Q: What does DFT (r2SCAN) give for Mn₄AuC₂As [P-6m2, no. 187] (remark: other calculations of this phase find no net moment)?
A: The total magnetic moment is 10.06 μB per formula unit.

Task: estimate the optB88-vdW result for Zr₂SnSe₆ [P-31m, no. 162].
Answer: net magnetisation per formula unit 0.00 μ_B

Q: What does hybrid DFT (HSE06) give for BaSn₂O₅ [C2/c, no. 15]?
A: The magnetic moment is 0.00 μB per formula unit.

Task: estimate the r²SCAN+rVV10 result for RbAgH₃ [I4/mmm, no. 139].
Answer: net magnetisation per formula unit 0.00 μ_B

Q: What does hybrid DFT (HSE06) give for Mn₃(BO₃)₂ [Cc, no. 9]?
A: The magnetic moment is 0.00 μB per formula unit.

Task: estimate the DFT (r2SCAN) result for AuNiVF₆ [P4₂nm, no. 102] (remark: another spin order may be lower).
Answer: net moment 4.00 μB/formula unit

Task: estimate the optB86b-vdW+SOC result for FePb2 [Fmmm].
Answer: magnetic moment per formula unit 0.00 μB

Q: What does r²SCAN+rVV10 give for CaPdGa2 [Cmcm]?
A: The magnetic moment is 0.00 μB per formula unit.